Calculated properties

HSE06, with r2SCAN's spin-orbit correction and a shift set by hand run on orthorhombic lanthanum gallate, wavelength: 193, thickness: 2000, diameter: 80, bias: 5, gap: HSE06, bands: semilocal, shift: 0.55 (remark: with an input set by hand) finished: calculated energy gap of the photodiode's absorbing layer = 6.00 eV